According to r²SCAN+U, BaCoAtO₆ (P312) has a mean Ba Bader volume of 26.0 Å^3, a mean Co Bader volume of 7.2 Å^3, a mean At Bader volume of 11.8 Å^3 and a mean O Bader volume of 15.1 Å^3. According to r2SCAN meta-GGA, Ba2Rh2Sn (C2/c) has a mean Ba Bader volume of 26.8 Å^3, a mean Rh Bader volume of 25.8 Å^3 and a mean Sn Bader volume of 28.1 Å^3. According to r2SCAN meta-GGA, Pd₈ZnBi₂ (C2/m) has a mean Pd Bader volume of 16.8 Å^3, a mean Zn Bader volume of 11.7 Å^3 and a mean Bi Bader volume of 19.7 Å^3. According to r2SCAN meta-GGA, Y2Mn3Al9 (Cmcm) has a mean Y Bader volume of 15.8 Å^3, a mean Mn Bader volume of 21.5 Å^3 and a mean Al Bader volume of 15.8 Å^3.